Simulation summary

| compound | space group | case | theory | result | observed |
|---|---|---|---|---|---|
| Sr2Au15Sb2 | R-3m | - | r2SCAN meta-GGA | mean interband ε2 from 800 to 2500 nm 47 | - |
| Ni2GeO4 | Fd-3m | - | HSE06 hybrid DFT | Poisson's ratio (Hill average) 0.305; longitudinal speed of sound in a polycrystal 7.386 km/s; transverse speed of sound in a polycrystal 3.909 km/s; elastic Debye temperature 604.8 K | longitudinal speed of sound = 7.14 km/s (spinel, polycrystal), transverse speed of sound = 3.93 km/s (spinel, polycrystal) |
| Ba3YPt2O9 | P-3m1 | - | HSE06 hybrid DFT | theoretical gap of one spin 2.68 eV | - |
| SnO | P212121 | (010) surface, 13.6 Å film | HSE06 hybrid DFT | surface electron affinity 3.34 eV | SnO (P4/nmm): surface electron affinity = 3.8 eV (printed film about 4 nm thick, UPS) |
| SnF2O3S2 | P3121 | - | rev-vdW-DF2 | theoretical band gap 0.00 eV | - |
| SrAg2Se2 | P-3m1 | - | HISS+SOC | theoretical smallest direct gap 1.758 eV; hole mass (harmonic mean over directions) 0.327 m_e; shear modulus (Hill average) 22.56 GPa; Young's modulus (Hill average) 59.07 GPa; elastic constant C11 86.72 GPa; elastic constant C12 35.56 GPa | - |
| BaCuTe2O7 | Ama2 | - | r2SCAN meta-GGA | highest mode slope 4.8 cm-1/GPa; highest mode Gruneisen parameter 0.49; least Gruneisen parameter of modes from 50 cm-1 0.2; bulk modulus 80 GPa | - |
| ScPS4 | P21/c | - | r2SCAN+rVV10 | elastic constant (C11) 33.0 GPa; elastic constant (C12) 14.4 GPa; elastic constant (C13) 27.6 GPa; elastic constant (C22) 79.8 GPa; elastic constant (C23) 6.9 GPa; elastic constant (C33) 60.3 GPa | - |
| Ni3In | P63/mmc | In 3d core level, reference: indium, in space group 139 | r2SCAN meta-GGA | binding energy from the Fermi level 443.29 eV; binding energy shift -0.61 eV; initial state part of the shift -0.68 eV; screening part of the shift 0.07 eV | - |
| orthorhombic NdCrO3 | - | - | r2SCAN+U | density 7.02 g/cm³; energy above competing phases -118 meV/atom | density = 7.088 g/cm³ (perovskite, from unit-cell volume) |
| LiCrHfSe4 | P2/m | - | r2SCAN shifted to the HSE06 gap | refractive index at 589 nm (at 11° from c) 3.06; refractive index at 589 nm (along b) 4.28; refractive index at 589 nm (at 11° from a) 4.28 | - |
| LaCoP | I41md | - | r2SCAN meta-GGA | mean Bader basin volume (La) 21.0 Å³; mean Bader basin volume (Co) 15.9 Å³; mean Bader basin volume (P) 21.9 Å³ | - |
| Lu2UO6 | P2/c | - | HSE06 hybrid DFT | theoretical least direct gap 2.93 eV | - |
| NaCeS2 | R-3m | - | r2SCAN shifted to the HSE06 gap | onset of direct absorption at 1 per μm 2.93 eV; theoretical onset above band gap 0.02 eV; onset of direct absorption at 10 per μm 5.29 eV; direct absorption at 589 nm 0.00 per μm; efficiency of an ideal solar cell 0.5 μm thick by direct absorption 5.0 % | - |
| Sc6As5Te | C2/m | - | r2SCAN meta-GGA | elastic constant (C11) 163 GPa; elastic constant (C12) 44.1 GPa; elastic constant (C13) 55.4 GPa; elastic constant (C22) 164 GPa; elastic constant (C23) 55.4 GPa; elastic constant (C33) 153 GPa | - |
| iron disilicide (010) covered by indium niobate (110) | - | - | r2SCAN+rVV10 | work of separation 2.00 J/m²; shortest distance across 1.69 Å; interface dipole -0.827 eV | - |